Formula	Symmetry	System	Theory	Remark	Result
ordered BeSe0.5S0.5	I-42d	p-type transport	r²SCAN + spin-orbit coupling	-	Seebeck coefficient at 900 K and a carrier concentration of 1e+18 cm⁻³ 705 μV K⁻¹; Seebeck coefficient at 900 K and a carrier concentration of 1e+19 cm⁻³ 508 μV K⁻¹; Seebeck coefficient at 900 K and a carrier concentration of 1e+20 cm⁻³ 314 μV K⁻¹; Seebeck coefficient at 900 K and a carrier concentration of 1e+21 cm⁻³ 149 μV K⁻¹
LaAg3Au	I4mm	-	r2SCAN	-	average La Bader charge 1.62 e; average Ag Bader charge -0.22 e; average Au Bader charge -0.96 e
Si2W3	P4/mbm	-	LDA	-	cell volume per atom 14.0 Å3/atom
Sr2Cu3Ga5	Ibam	-	r2SCAN	-	free-carrier plasma energy without interband screening 4.63 eV; smallest eigenvalue of the unscreened plasma frequency tensor 4.29 eV; lowest plasmon excitation energy 12.77 eV; LSPR quality factor −ε′/ε″ (λ = 633 nm) 0.77; solar-weighted absorptance of an optically thick sample 31 %; visible light transmission (VLT) through a 10 nm film 30 %
FeLiO6Si2 clinopyroxene	P21/c	at a temperature of 600 K	r²SCAN+U	-	median group velocity of heat-carrying phonons along the direction of highest thermal conductivity 2.8 km/s; median lifetime of heat-carrying phonons along the direction of highest thermal conductivity 0.80 ps
B2Co4GeLa2Si	Amm2	-	r2SCAN	-	E_form -0.46 eV atom⁻¹
CInZr3	Cmcm	(0 1 0) surface	RPBE	-	RPBE adsorption energy of H -0.61 eV
AgBa2O6Sb	I4/m	electron carriers	HSE06 + spin-orbit coupling	-	maximum power factor per unit relaxation time (PF/τ) at 300 K 23 ×10¹⁰ W/(m K² s); maximum power factor per unit relaxation time (PF/τ) at 600 K 43 ×10¹⁰ W/(m K² s); maximum power factor per unit relaxation time (PF/τ) at 900 K 52 ×10¹⁰ W/(m K² s)
F4FeSn	C2/c	-	r²SCAN+U	-	electron effective mass m* 0.90 m_e
Ho2(SeO3)3	P63/m	-	HSE06	4f levels left out	computed smallest direct band-gap energy Eg,dir 6.33 eV
vertical HfSSe/MoxW1−xTe2 (x = 0.75) heterostructure of monolayers	-	-	r²SCAN+rVV10	-	interfacial binding energy (Eb) 15.69 meV/Å^2; interlayer distance 3.666 Å; interfacial dipole shift 0.138 eV
Au4MgSi3Y2	P-4m2	-	r2SCAN	-	shear modulus μ 46.7 GPa; tensile modulus 123 GPa; Poisson's ratio 0.32; theoretical density 9.39 g cm⁻³; bulk modulus −V(∂P/∂V) 114 GPa; universal anisotropy index A^U 0.10